DFT results

1. EuPu2H8 (Immm): r²SCAN H–H nearest-neighbor distance 2.25 Å, shortest Pu–H bond length 2.27 Å, shortest Eu–H bond length 2.33 Å
2. Ca5Au2Zn (I4/mcm): r²SCAN Au–Au nearest-neighbor distance 2.92 Å, shortest Ca–Au bond length 3.07 Å, shortest Ca–Zn bond length 3.35 Å